formula	symmetry	case	theory	remark	result
Er	P63/mmc	(10-10) surface, Er-terminated, with Er beneath	r2SCAN meta-GGA	4f moments left out	local moment on the erbium atoms nearest the surface 0.23 μ_B
MoScO4	Pbcn	(011) surface, O-terminated, with O and 2 O beneath	r2SCAN+U	-	local moment on the molybdenum atoms nearest the surface 0.43 μ_B
CrV5Si2	P-4m2	(001) surface, terminated by a half-occupied layer of V, with V2Si beneath	r2SCAN meta-GGA	-	local moment on the vanadium atoms nearest the surface 1.81 μ_B
IrCo5	C2/m	(001) surface, terminated by a half-occupied layer of Ir, with Co beneath	r2SCAN meta-GGA	-	local moment on the iridium atoms nearest the surface 0.92 μ_B; local moment on the cobalt atoms nearest the surface 2.12 μ_B
awaruite (Ni3Fe)	-	(111) surface, Ni3Fe-terminated, with Ni3Fe beneath	r2SCAN meta-GGA	-	local moment on the iron atoms nearest the surface 3.23 μ_B; local moment on the nickel atoms nearest the surface 0.83 μ_B
Al2Fe7	P-3m1	(11-20) surface, Al2Fe7-terminated, with Al2Fe7 beneath	r2SCAN meta-GGA	-	local moment on the iron atoms nearest the surface 2.83 μ_B
Rh2CrTe4	C2/m	(001) surface, Te-terminated, with Rh beneath	r2SCAN meta-GGA	-	local moment on the chromium atoms nearest the surface 3.53 μ_B
CoC8O4F4·4H2O	P-1	(011) surface, F-terminated, with H beneath	r2SCAN+U+rVV10	-	local moment on the cobalt atoms nearest the surface 2.63 μ_B
U2O2Cl5	Cmmm	(100) surface, terminated by 2 Cl, with U2O2Cl beneath	r2SCAN meta-GGA	-	local moment on the uranium atoms nearest the surface 1.12 μ_B
perovskite TiFeO3	-	(110) surface, Fe-terminated, with O and O beneath	r2SCAN+U	-	local moment on the iron atoms nearest the surface 3.30 μ_B
Sn4Mn4La3	Immm	(001) surface, terminated by a half-occupied layer of LaSn2, with La beneath	r2SCAN meta-GGA	-	local moment on the manganese atoms nearest the surface 4.12 μ_B
TlZnGd	P63/mmc	(10-10) surface, ZnTl-terminated, with 2 Gd beneath	r2SCAN meta-GGA	-	local moment on the gadolinium atoms nearest the surface 7.34 μ_B